compound  symmetry  system  theory  electronic specific-heat coefficient γ [mJ/(mol K²)]
Nb2RhAu2  Immm  (001) surface, 14.3 Å film  PBEsol+DMFT  12.585
hexagonal Mo2Ga2C  #194  -  PBEsol+DMFT  4.860
orthorhombic Zr2FeRh  #65  -  PBEsol+DMFT  16.928
VPd5  Cmmm  -2.4% biaxial strain in the (100) plane  PBEsol+DMFT  28.764
Ti3MnPd4  P4/mmm  -  PBEsol+DMFT  15.160
hexagonal chromium titanium aluminum carbide (TiCr2AlC2)  #194  -  PBEsol+DMFT  24.282
cubic Sm2Rh6BC  #225  -  PBEsol+DMFT  18.53
MnP-type molybdenum monoarsenide (MoAs)  #62  sheared by +6.75% between the [001] and [010] axes  PBEsol+DMFT  3.248
rhombohedral MoAgCl6  #148  uniaxial strain ∥ [1-100]: +2%  PBEsol+DMFT  41.760
cubic Fe6PtNi  #225  (110) biaxial strain, ε = +0.75%  PBEsol+DMFT  158.32
tetragonal V4Al3  #139  -  PBEsol+DMFT  11.753
cubic Nb3AuN  #221  -  PBEsol+DMFT  12.980